Computed values

With HSE06, we obtain for interstitial O in scheelite-type calcium molybdate (I4₁/a) a trap level Et − Ev (2+/1+) of 0.66 eV, a trap depth Ec − Et (2+/1+) of 4.41 eV, a trap level Et − Ev (1+/0) of 1.19 eV, a trap depth Ec − Et (1+/0) of 3.87 eV, a trap level Et − Ev (0/2-) of 3.26 eV and a trap depth Ec − Et (0/2-) of 1.80 eV.